Computed values

compound & space group & functional & remark & result \\
\hline
omega-phase Ti & - & DFT-PBEsol & - & cell volume 49.17 Å³; number of atoms in the cell 3 \\
MgCu2GeTe4 & I-42m & MACE-MPA-0 (machine-learned potential) & - & conventional cell volume (16 atoms) 471.3 Å³ \\
rhombohedral Ga1 Te1 & R-3m, No. 166 & r²SCAN+D3(BJ)-ATM & - & conventional cell volume (hexagonal axes) 368.0 Å³; number of atoms in the cell 12 \\
monoclinic Ca1 Hf1 Na2 Te4 & P2/m, No. 10 & DFT (LDA) & - & unit cell volume 226.2 Å³; number of formula units Z 1; volume per atom 28.28 Å³ \\
SrCaZr2O6 & R3 & DFT-PBEsol & - & cell volume (hexagonal axes) 403.2 Å³; number of atoms in the cell 30 \\
orthorhombic Co1 O2 & Pbcn, No. 60 & r²SCAN+U & - & unit cell volume (Z = 4) 101.0 Å³ \\
InGa2Sb3 & I-4m2 & DFT-PBEsol & - & cell volume V 366.8 Å³; number of atoms in the cell 12 \\
tetragonal Co1 O2 S1 Sr1 & P4/mmm, No. 123 & PET-OMat-S (machine-learned potential) & - & unit cell volume 75.37 Å³; number of formula units Z 1 \\
monoclinic Fe1 Mn7 Ni2 Pd6 & C2, No. 5 & DFT-PBEsol & not the ground state & cell volume (Z = 2) 436.3 Å³; volume per atom 13.64 Å³ \\
tetragonal B1 Fe3 & P4_2/n, No. 86 & DFT-r2SCAN & - & cell volume 315.8 Å³; number of formula units Z 8 \\
monoclinic Bi3 La8 Sb3 & C2, No. 5 & DFT-r2SCAN & - & unit cell volume 948.9 Å³; number of atoms in the cell 28 \\
cubic F6 Li1 Rb2 Sc1 & Fm-3m, No. 225 & DFT-r2SCAN & - & unit-cell volume 573.6 Å³; number of atoms in the cell 40 \\
cubic Ag1 Cs2 H6 Sc1 & Fm-3m, No. 225 & DFT-r2SCAN & - & unit cell volume 659.3 Å³; number of atoms in the cell 40 \\
orthorhombic Ca2 In5 Zn3 & Ibam, No. 72 & DFT-r2SCAN & - & cell volume V 938.8 Å³; number of formula units Z 4 \\
tetragonal Ca1 Pb1 S6 Ti2 & P4/mmm, No. 123 & PET-OMat-S (machine-learned potential) & - & unit cell volume (Z = 1) 215.4 Å³; volume per atom 21.54 Å³ \\
tetragonal Cd1 O1 Sr3 & P4/mmm, No. 123 & r²SCAN+rVV10 & - & volume of the conventional unit cell (5 atoms) 139.6 Å³ \\
rhombohedral Au1 S2 Sn1 & R-3m, No. 166 & r²SCAN+rVV10 & - & cell volume V (hexagonal axes, 12 atoms) 304.4 Å³; volume per atom 25.37 Å³ \\
BaSrLa4Re8O24 & Pm & DFT-HSE06 & - & unit cell volume 493.6 Å³; number of atoms in the cell 38 \\
trigonal C4 Si3 Ta1 & P3m1, No. 156 & DFT-PBEsol & - & unit cell volume (16 atoms) 180.3 Å³ \\
cubic Mg1 O6 Pb2 W1 & Fm-3m, No. 225 & DFT-r2SCAN & - & cell volume 506.4 Å³; number of atoms in the cell 40; volume per atom 12.66 Å³ \\
ReCl3 & R-3m & vdW-DF-cx & - & unit cell volume (hexagonal axes, 72 atoms) 1873 Å³; volume per atom 26.01 Å³ \\
hexagonal ordered Mg2PtIn0.5Al0.5 & P-6m2, No. 187 & DFT-HSE06 & - & conventional cell volume 149.6 Å³; number of atoms in the cell 8; volume per atom 18.70 Å³ \\
hexagonal Be2 N2 O1 Si1 & P6_3mc, No. 186 & DFT-r2SCAN & - & unit-cell volume (12 atoms) 95.28 Å³ \\
monoclinic Pb1 Si5 Sn2 & Cm, No. 8 & DFT-PBEsol & - & conventional cell volume (Z = 2) 407.3 Å³ \\
tetragonal La1 Ni1 O2 & P4/mmm, No. 123 & r²SCAN+D3 & - & unit cell volume (Z = 1) 51.96 Å³ \\
rhombohedral C6 La1 & R-3m, No. 166 & DFT-r2SCAN & - & volume of the conventional unit cell (hexagonal axes, 21 atoms) 234.2 Å³ \\
hexagonal Ag1 Cu1 Mg3 Y3 Zn1 & P-6, No. 174 & DFT-r2SCAN & - & volume of the unit cell 202.6 Å³; number of atoms in the cell 9 \\
Ag4Au9Ga2 & P31m & DFT-r2SCAN & - & volume of the unit cell (15 atoms) 258.8 Å³ \\
tetragonal Ge13 Pb1 & I-4m2, No. 119 & DFT-PBEsol & - & unit-cell volume 672.7 Å³; number of formula units Z 2; volume per atom 24.02 Å³ \\
cubic F6 Mg1 Pd1 & Fm-3m, No. 225 & DFT-HSE06 & - & conventional cell volume (Z = 4) 465.4 Å³ \\
trigonal O2 Ti1 & P3_121, No. 152 & rigid-ion Morse (force field) & - & cell volume V 172.7 Å³; number of atoms in the cell 9; volume per atom 19.19 Å³ \\
TlVF8 & Amm2 & DFT-HSE06 & - & unit cell volume (Z = 2) 273.1 Å³ \\